Formula & Symmetry & Case & Method & Remark & Result \\
\hline
hexagonal indium(III) nitride & - & electrons & r2SCAN with spin–orbit coupling & The undoped crystal's own electrons and holes change the coefficient by 10 μV/K or more up to 10¹⁸ per cm³ at 600 K and up to 10¹⁹ at 900 K, and the second set's often at heavier doping and lower temperature too. Those values hang on the gap, and on giving electrons and holes the same relaxation time. r2SCAN usually makes a gap too narrow. HSE06 gives these bands a gap of 0.68 eV & Seebeck coefficient at 600 K (doping 1e+18 per cm³) -92 μV/K; Seebeck coefficient at 600 K (doping 1e+19 per cm³) -79 μV/K \\
CuAu-type NiPt & - & silver-for-nickel substitution, with 12.5% silver & PBEsol & - & density of states within about 0.4 eV of the Fermi level 1.444 states/eV per atom; spin polarisation near the Fermi level -33.52 %; net spin moment of the cell 7.237 μB; largest spin moment on one atom 0.741 μB \\
Nd5Bi3 & P63/mcm & - & r2SCAN+rVV10 & - & reflectance (450 nm) 43 %; reflectance (550 nm) 36 %; reflectance (633 nm) 41 %; reflectance (650 nm) 42 % \\
Nb2MnCo9 & P4/mmm & - & r2SCAN & - & quadrupole coupling size (Mn) 5.14 MHz; highest NQR line (Mn) 1.54 MHz \\
Fddd TiSi2(010) on Fm-3m Al(111) & - & - & r2SCAN+rVV10 & - & work of separation 2.53 J/m²; shortest distance across 2.49 Å; contact potential 0.471 eV \\
PdP₂ (palladium diphosphide) & C2/c & interstitial hydrogen & r2SCAN with HSE06 band edges & - & unpaired electrons (charge +1) 0.00; unpaired electrons (charge 0) 1 \\
HgₓPb₁₋ₓTe (x = 0.758) & F4̄3m & random alloy & r2SCAN+rVV10 & The cell didn't keep the structure that is given, since its atoms moved up to 2.1 Å from their sites, the atoms of one kind of site moved 0.51 Å together and it was strained by 8%, so its values are those of a distorted form; The semilocal gap was 0.20 eV narrower at other k-points than at the end members' valleys, so the gap is too wide by about that & mixing energy -11.0 meV/atom; interaction parameter -0.120 eV per shared site; density 7.92 g/cm³; volume above Vegard's law -6.9 % \\
Er₂Pt/GaSb(110) interface & - & - & r2SCAN & - & interface energy -0.29 J/m² \\